DFT results

We ran r²SCAN with the gap of HSE06, with independent particles on LaGaN2 (space group I-42d) and found that its largest principal refractive index at 532 nm is 2.86.